- CuGeSiP3 [Cm], (20-1) surface, ending in P over Cu and, on the other side, ending in Ge over P: r2SCAN average surface energy of the two slab faces 0.83 J m-2, half the trace of the mean surface stress tensor (tensile positive) 1.4 N/m